Task: estimate the DFT (r2SCAN) result for Sr2PtGe [P2_1/m].
Answer: average imaginary part of the interband relative permittivity (800–2500 nm) 18

Q: What does DFT (r2SCAN) give for W5Si3-type Cr5Si3?
A: The volume scaling exponent of the magnetic moment is 3.21 and the bulk modulus is 140 GPa.

Q: What does a search for surface states (r2SCAN) give for hexagonal InGaO3?
A: The calculated energy depth to which empty surface states extend into the bandgap is 0.16 eV, the calculated intrusion of filled surface bands into the bulk gap is 0.57 eV and the calculated energy range of the band gap covered by surface states is 0.73 eV.

Q: What does r2SCAN+rVV10 with HSE06 band edges give for Fm-3m LaN(100) on F-43m GaP(110)?
A: The VBM of LaN relative to GaP is 0.0774 eV and the CBM of LaN relative to GaP is -1.49 eV.

Q: What does r2SCAN+rVV10 give for Rb3K2AuSb2 [R-3m]?
A: The average Bader volume of Rb is 31.6 Å^3, the average Bader volume of K is 24.3 Å^3, the average Bader volume of Au is 38.0 Å^3 and the average Bader volume of Sb is 60.0 Å^3.

Q: What does r2SCAN+D3(BJ)-ATM give for ordered LiTe0.25S0.75 [P1] (remark: doubtful: it includes the strain energy of another functional's geometry)?
A: The ΔE_f is -1.04 eV atom⁻¹.

Task: estimate the PBEsol+DMFT result for HfZr2Pd4Ge2Si2 [Immm].
Answer: largest screened d-shell local moment in the paramagnetic phase 0.024 μB, instantaneous d-shell moment (maximum over sites) 0.779 μB and mass enhancement m*/m 1.012

Q: What does DFT (r2SCAN) give for diboron trioxide (B2O3) [P-6]?
A: The surface energy weighted by Wulff facet area fractions is 0.56 J m-2, the area fraction of the dominant facet family in the Wulff shape is 71 %, the equilibrium crystal shape (ECS) flatness is 1, the elongation of the Wulff shape is 2.14, the equilibrium morphology sphericity is 0.86 and the formation energy of a 5 nm nanoparticle is -2.421 eV atom⁻¹.
Measurements on B2O3 (phase not stated) find a mean surface energy of 0.096 J/m² (solid).